First-principles data

* TlCeSiS4 [P-1]: r2SCAN+rVV10 absolute local spin moment on Ce including SOC 0.98 μ_B
* 2H-tungsten diselenide [No. 194], carbon in an interstitial position (C(i)): r2SCAN+rVV10 with HSE06 band edges number of unpaired electrons in the 0 charge state 0.00, number of unpaired electrons in the -1 charge state 1, number of unpaired electrons in the -2 charge state 0.00
* AcCl3 (actinium chloride) [No. 176], sulfur substitutional on chlorine (S(Cl)), in the growth that favours it most: r2SCAN+rVV10 with HSE06 band edges formation energy (EF = Eg/2) 0.78 eV
* Li2GeO3 [Cmc21], at 600 K: DFT (r2SCAN) cubic anharmonicity of the forces at classical thermal amplitudes as a percentage of the harmonic term 25, 4ph percentage of the scattering rate of heat-carrying modes 12, 100 × κC/(κP + κC) 10
* RbI2Br4 [Fddd]: r2SCAN+rVV10 I NQCC (absolute value) 2426 MHz, maximum iodine nuclear quadrupole resonance (NQR) frequency 703 MHz, EFG tensor eigenvalue Vzz for Br 41.3 ×10²¹ V/m², η of the EFG at Br 0.57, Br NQCC (absolute value) 308 MHz, maximum bromine nuclear quadrupole resonance (NQR) frequency 162 MHz
* Y3BBi [No. 221]: r2SCAN+rVV10 volume per atom 25.3 Å3/atom
* WS2 (tungsten disulfide) [No. 187], n-type carriers: HSE06 + SOC Seebeck coefficient S at T = 900 K and doping concentration 1e+18 cm⁻³ -746 μV K⁻¹, Seebeck coefficient S at T = 900 K and doping concentration 1e+19 cm⁻³ -548 μV K⁻¹, Seebeck coefficient S at T = 900 K and doping concentration 1e+20 cm⁻³ -351 μV K⁻¹, Seebeck coefficient S at T = 900 K and doping concentration 1e+21 cm⁻³ -164 μV K⁻¹
* AgPtF4 [No. 140]: DFT (r2SCAN) basal-plane hole effective mass 3.1 m_e, effective mass of holes in the c direction 2.5 m_e